First-principles data

Task: estimate the r²SCAN+rVV10 with HSE06 band edges result for ZrMo₂(110)/Cu₂SnS₃(010) (remark: this method failed a lab check: a barrier's change between two metals on one substrate).
Answer: Schottky barrier to the conduction band 0.152 eV and Schottky barrier to the valence band 0.450 eV

Q: What does r²SCAN+rVV10 with HSE06 band edges give for an Ag(111)/MgTiO₃(0001) stack?
A: The Schottky barrier to the conduction band is 2.48 eV.

Q: What does r²SCAN+rVV10 with HSE06 band edges give for Fm-3m Ag(100) on Pnma SrSnO3(010) (remark: this method failed a lab check: a barrier's change between two metals on one substrate)?
A: The Schottky barrier to the conduction band is 0.846 eV and the Schottky barrier to the valence band is 2.73 eV.

Q: What does r²SCAN+rVV10 with HSE06 band edges give for SrHg(110)/Ca₃PN(110) (remark: this method failed a lab check: a barrier's change between two metals on one substrate)?
A: The Schottky barrier to the conduction band is 0.56 eV and the Schottky barrier to the valence band is 1.06 eV.

Q: What does r²SCAN+rVV10 with HSE06 band edges give for Ti₃Se₄(10-10)/GaF₃(10-14) (remark: this method failed a lab check: a barrier's change between two metals on one substrate)?
A: The Schottky barrier to the conduction band is 0.22 eV and the Schottky barrier to the valence band is 7.54 eV.

Q: What does r²SCAN+rVV10 with HSE06 band edges give for hexagonal C(0001)/SnO₂(100) (remark: this method failed a lab check: a barrier's change between two metals on one substrate)?
A: The Schottky barrier to the conduction band is -0.27 eV and the Schottky barrier to the valence band is 3.12 eV.

Q: What does r²SCAN with HSE06 band edges give for a ScAg₄ contact to β-Ga₂O₃(001) (remark: this method failed its lab check)?
A: The Schottky barrier to the conduction band is -0.14 eV and the Schottky barrier to the valence band is 4.33 eV.

Task: estimate the r²SCAN+rVV10 with HSE06 band edges result for PtCoO₂(0001)/ferroelectric orthorhombic HfO₂(210) (remark: this method failed a lab check: a barrier's change between two metals on one substrate).
Answer: Schottky barrier to the conduction band 2.53 eV and Schottky barrier to the valence band 3.51 eV

Task: estimate the r²SCAN with HSE06 band edges result for a Mo₂N contact to InAlAs₂(001) (remark: this method failed its lab check).
Answer: Schottky barrier to the conduction band 0.25 eV and Schottky barrier to the valence band 1.11 eV

Q: What does r²SCAN+rVV10 with HSE06 band edges give for monolayer arsenene on Bi(01-12) (remark: this method failed a lab check: a barrier's change between two contacts, against spectra)?
A: The Schottky barrier to the conduction band is 0.707 eV and the Schottky barrier to the valence band is 1.40 eV.

Q: What does r²SCAN+rVV10 with HSE06 band edges give for V₂AlC(0001)/TiO₂(101) (I4₁/amd) (remark: this method failed a lab check: a barrier's change between two metals on one substrate)?
A: The Schottky barrier to the conduction band is 0.138 eV and the Schottky barrier to the valence band is 3.45 eV.

Q: What does r²SCAN+rVV10 with HSE06 band edges give for a Mo(110)/ZnGa₂O₄(001) stack?
A: The Schottky barrier to the conduction band is 0.572 eV.